{"compound": "rhombohedral LiAlSiAs2", "space_group": "#160", "method": "DFT (r2SCAN)", "net magnetic moment μ [μB per atom]": 0.0}
{"compound": "orthorhombic Na2CuCrF7", "space_group": "#62", "method": "r²SCAN+U", "V/N [Å³ per atom]": 12}
{"compound": "Sr2InSbO6", "space_group": "P21/c", "method": "DFT (r2SCAN)", "nearest-neighbour Sb–O distance [Å]": 1.99, "nearest-neighbour In–O distance [Å]": 2.15, "nearest-neighbour Sr–O distance [Å]": 2.52}
{"compound": "TlSn2Se3", "space_group": "P-3m1", "method": "r²SCAN+rVV10, for the best-conducting or the mean polarisation", "remark": "above a zero of ε1 at 1.01 eV that is too damped to count", "ħω_p of the lowest plasmon (most conductive polarisation or polarisation average) [eV]": 14.94}
{"compound": "orthorhombic ordered Ga0.2Al0.8P(010) slab", "space_group": "#44", "system": "outermost layer AlP, subsurface AlP and GaP", "method": "DFT (r2SCAN)", "surface formation energy [J/m²]": 1.0}
{"compound": "orthorhombic CrNi2Ru", "space_group": "#59", "method": "DFT (r2SCAN)", "bulk modulus B [GPa]": 202}
{"compound": "C11H15FN2O5", "space_group": "C2", "method": "r²SCAN+rVV10", "nearest-neighbour H–O distance [Å]": 0.98, "nearest-neighbour H–N distance [Å]": 1.03, "nearest-neighbour C–H distance [Å]": 1.08, "nearest-neighbour C–O distance [Å]": 1.22, "nearest-neighbour C–F distance [Å]": 1.34, "nearest-neighbour C–N distance [Å]": 1.37}
{"compound": "monoclinic C5H6ClN3", "space_group": "#14", "method": "r²SCAN+rVV10", "hole effective mass at 13° from the a axis [m_e]": 19, "hole mass along the b-axis [m_e]": 34}